| formula | space group | method | result |
|---|---|---|---|
| SrPbSb$_{2}$O$_{4}$Cl$_{2}$ | Amm2, no. 38 | MACE-MPA-0+D3(BJ) (machine-learned potential) | unit cell volume (Z = 2) 377.6 Å³ |
| Sc$_{4}$RuAg$_{3}$ | P4/mmm, no. 123 | r²SCAN | unit cell volume (8 atoms) 151.7 Å³; volume per atom 18.97 Å³ |
| GdIr | P6$_{3}$/mmc, no. 194 | HSE06 | volume of the unit cell 91.79 Å³; number of formula units Z 2 |
| Sc$_{4}$Nb$_{4}$SnGe$_{3}$ | I4mm, no. 107 | PET-OMAD-S (machine-learned potential) | conventional cell volume 460.6 Å³; number of formula units Z 2 |
| Pt$_{8}$Ag | I4/mmm, no. 139 | r²SCAN+D3(BJ)-ATM+SOC | unit cell volume 276.4 Å³; number of atoms in the cell 18 |
| Sr$_{7}$PdSc$_{16}$Se$_{32}$ | P$\bar{1}$, no. 2 | HSEsol | volume of the unit cell 1452 Å³; number of formula units Z 1 |
| B20 CoGe | - | PET-OMat-S (machine-learned potential) | unit-cell volume 99.93 Å³; number of formula units Z 4 |
| MnCoAsP$_{7}$ | Cc, no. 9 | PBE | conventional cell volume 612.8 Å³; number of formula units Z 4; volume per atom 15.32 Å³ |